{"formula": "NaInS2(10-14) (R-3m) on a GaAs(110) (F-43m) substrate", "xc": "r2SCAN+rVV10", "separation work [J/m^2]": 0.50, "minimum interfacial distance [Å]": 2.47, "interfacial dipole shift [eV]": -0.98}
{"formula": "Ba2InO3Cl", "sg": "P4/nmm", "case": "at 300 K", "xc": "r2SCAN", "third-order anharmonic force in classically sampled thermal configurations as a percent of the harmonic force": 18, "4ph percentage of the scattering rate of heat-carrying modes": 16, "wave-like tunneling share of κL in percent": 13}
{"formula": "MgCuSb", "sg": "Pnma", "case": "Zn substituting for Cu, 1 in 8", "xc": "r2SCAN", "density of states within about 0.4 eV of the Fermi energy [states/eV per atom]": 0.166}
{"formula": "Rb3WF8 (rubidium tungsten fluoride)", "sg": "Cmc21, orthorhombic", "xc": "r2SCAN+U", "ΔE_hull [meV/atom]": 0.0, "density [g/cm³]": 4.74}
{"formula": "inverse spinel Ga2CuO4", "sg": "Imma, orthorhombic", "xc": "r2SCAN", "E_form [eV per atom]": -1.68, "measured": "Ga2CuO4 (Fd-3m): formation enthalpy = -1228 kJ/mol, or -1.8182 eV/atom (298 K)"}
{"formula": "Au2InGe (gold indium germanide)", "sg": "R-3m, rhombohedral", "xc": "r2SCAN", "real dielectric function ε1(633 nm)": -26, "imaginary part of the relative permittivity at 633 nm": 20}
{"formula": "Cs2BaV2O7 (cesium barium vanadium oxide)", "sg": "R-3m, rhombohedral", "xc": "HSE06", "theoretical minimum direct energy gap [eV]": 5.17, "theoretical Eg^SOC [eV]": 5.09}
{"formula": "Ca2Zn3AlGe4 (calcium zinc aluminum germanide)", "sg": "P-4m2, tetragonal", "xc": "r2SCAN", "average net Bader charge per Ca atom [e]": 1.42, "average net Bader charge per Zn atom [e]": 0.04, "average net Bader charge per Al atom [e]": 1.54, "average net Bader charge per Ge atom [e]": -1.12}
{"formula": "CoSr4SbO8", "sg": "Cmmm, orthorhombic", "case": "calculated at 300 K", "xc": "r2SCAN+U", "phonon thermal conductivity in the a direction inside one 100 nm grain [W/mK]": 1.8, "lattice thermal conductivity κL of an individual 100 nm crystallite along the b axis [W/mK]": 1.4, "lattice thermal conductivity along the c axis within a single 100 nm grain [W/mK]": 1.7}
{"formula": "Ca2Pd3CuAl4", "sg": "P-4m2", "xc": "r2SCAN", "remark": "metallic, and in good metals electrons carry most of the heat", "bulk modulus divided by modulus of rigidity": 5.01, "longitudinal wave velocity [km s⁻¹]": 4.76, "transverse elastic wave velocity vt [km s⁻¹]": 1.89, "average speed of sound [km s⁻¹]": 2.14, "Debye temperature θD [K]": 240, "minimum lattice contribution to the thermal conductivity [W/mK]": 0.67}
{"formula": "LiYC2O6", "sg": "C2/c, monoclinic", "xc": "r2SCAN", "atomic volume [Å³ per atom]": 10.2}
{"formula": "IrRuO4 (iridium ruthenium oxide)", "sg": "P-421m, tetragonal", "case": "superlattice with a 2 + 2 repeat", "xc": "PBEsol", "E_form [eV per atom]": -1.01}
{"formula": "HfAsS", "sg": "Immm", "xc": "r2SCAN+rVV10", "density [g/cm³]": 8.46, "energy relative to competing phases [meV/atom]": -35, "E_coh [eV per atom]": 5.65, "DOS(EF) [per eV per atom]": 0.16}
{"formula": "CsErCdTe3", "sg": "Cmcm", "case": "Er on Cd's site, in the growth that favours it most", "xc": "r2SCAN+rVV10 with HSE06 band edges", "remark": "further charges may be stable", "defect formation energy at the valence band maximum (q = +1) [eV]": 0.05, "defect formation energy at the valence band maximum (q = -1) [eV]": 4.09}
{"formula": "RbLiGa2Cl8 (rubidium lithium gallium chloride)", "sg": "R-3, rhombohedral", "xc": "r2SCAN+rVV10", "electron effective mass in the ab plane [m0]": 0.60, "electron effective mass me* along the c direction [m0]": 0.74}
{"formula": "Sc4MgRhCu2 intermetallic", "sg": "R-3m, rhombohedral", "xc": "r2SCAN", "R at λ = 450 nm [%]": 41, "R at λ = 550 nm [%]": 47, "R at λ = 633 nm [%]": 51, "R at λ = 650 nm [%]": 51}
{"formula": "CaVO2 (calcium vanadium oxide)", "sg": "R-3m, rhombohedral", "xc": "r2SCAN+U", "E_form [eV per atom]": -2.71}
{"formula": "AuIn", "case": "(001) film, about 13 Å thick, with Ag for the outermost In", "xc": "HISS+SOC", "work function Φ [eV]": 4.28}
{"formula": "PbGe11", "sg": "C222", "xc": "SevenNet-0 (machine-learned potential)", "remark": "without LO-TO splitting", "maximum zone-center phonon frequency (no LO-TO splitting) [cm⁻¹]": 203}
{"formula": "GaCdAsS", "sg": "R3m, rhombohedral", "case": "carbon substitutional on arsenic (C_As)", "xc": "r2SCAN with HSE06 band edges", "(0/-1) CTL above the VBM [eV]": 0.04, "(0/-1) CTL below the CBM [eV]": 1.35}
{"formula": "ZnBaOTe", "sg": "P63mc, hexagonal", "case": "negative charge carriers (e⁻)", "xc": "HSE06 + spin-orbit coupling", "thermoelectric power (TEP) at 600 K with doping of 1e+18 per cubic centimetre [μV/K]": -473, "thermoelectric power (TEP) at 600 K with doping of 1e+19 per cubic centimetre [μV/K]": -286, "thermoelectric power (TEP) at 600 K with doping of 1e+20 per cubic centimetre [μV/K]": -141, "thermoelectric power (TEP) at 600 K with doping of 1e+21 per cubic centimetre [μV/K]": -72}
{"formula": "HoPtSi", "sg": "Pnma", "xc": "r2SCAN", "5d-projected electron count per Ho site in the occupied bands": 2.2, "barycentre of the filled part of the Ho 5d band referenced to the Fermi energy [eV]": -3.07, "5d-projected electron count per Pt site in the occupied bands": 8.9, "barycentre of the filled part of the Pt 5d band referenced to the Fermi energy [eV]": -4.07, "3p-projected electron count per Si site in the occupied bands": 3.0, "barycentre of the filled part of the Si 3p band referenced to the Fermi energy [eV]": -3.43}
{"formula": "Mn2BaPN", "sg": "Cmcm, orthorhombic", "xc": "HSE06", "theoretical electronic band gap [eV]": 1.10}
{"formula": "Cd2Ru2O7 (cadmium ruthenium oxide)", "sg": "Fd-3m, cubic", "xc": "r2SCAN", "√⟨u²⟩ per Cartesian component for Cd at 0 K [Å]": 0.040, "√⟨u²⟩ per Cartesian component for Ru at 0 K [Å]": 0.030, "√⟨u²⟩ per Cartesian component for O at 0 K [Å]": 0.058}
{"formula": "cyclodecasulfur (S)", "sg": "C2/c", "xc": "PBEsol+D3", "average electron effective mass [m0]": 0.67}
{"formula": "Ni2CuTi5 intermetallic", "sg": "Imm2, orthorhombic", "xc": "r2SCAN+rVV10", "atomic volume [Å³ per atom]": 14.1}
{"formula": "Ba2SnO4 (barium tin oxide)", "sg": "Fddd, orthorhombic", "xc": "PBEsol", "lowest optical-branch frequency at the BZ center (negative for an imaginary mode) [cm⁻¹]": 46.06, "average high-frequency dielectric constant": 3.691, "long-wavelength index of refraction (isotropic average)": 1.921}
{"formula": "Sc2Cr2C3 (scandium chromium carbide)", "sg": "C2/m, monoclinic", "xc": "r2SCAN", "electronic DOS at the Fermi energy [per eV per atom]": 0.29}
{"formula": "VFeCoRh intermetallic", "sg": "Pmmm, orthorhombic", "xc": "PBEsol", "bulk modulus B0 [GPa]": 244}
{"formula": "La3Ru intermetallic", "sg": "Pnma, orthorhombic", "case": "99Ru Mössbauer spectroscopy", "xc": "r2SCAN", "Ru IS vs. Ru metal [mm/s]": 0.11, "quadrupole coupling eQV_zz at the Ru site [mm/s]": 1.07, "main component Vzz of the EFG tensor at Ru [×10²¹ V/m²]": 13.8, "asymmetry parameter η of the Ru EFG tensor": 0.38}
{"formula": "Lu4Pt3N4 (lutetium platinum nitride)", "sg": "P-43m, cubic", "xc": "r2SCAN+rVV10", "E_form [eV per atom]": -0.73}
{"formula": "largely disordered BaY/a-HfO2 gate stack, interfacial oxygen 7 nm⁻²", "xc": "r2SCAN with HSE06 band edges", "remark": "a learned potential made the glass; doubtful", "p-type SBH [eV]": 4.62}